{"formula": "Ir1 Si1 Y1", "sg": "Pnma", "case": "compare: mixture", "xc": "DFT (PBEsol)", "volume V from the PBE functional revised for solids (PBEsol) [Å³ per atom]": 17.51, "formation energy calculated with the PBEsol functional [eV/atom]": -1.106}